Simulation summary

## BaAgInTe3 (P21/m)
r2SCAN+rVV10 results
Vzz(In): -6.81 ×10²¹ V/m²
asymmetry parameter of the electric field gradient at In: 0.54
absolute value of eQV_zz/h at the indium nucleus: 127 MHz
position of the highest-frequency peak in the indium NQR spectrum: 20.7 MHz

## Sr2NiIr3Ge4 (P-4m2, #115), 193Ir Mössbauer spectrum
r2SCAN meta-GGA results
mean isomer shift δ with respect to metallic iridium: 0.61 mm/s